Compound; Space group; System; Theory; Theoretical bandgap energy [eV]
Fr2PoCl4Br2 (101); I4/mmm, No. 139; 12.4 Å film; HSE06; 3.97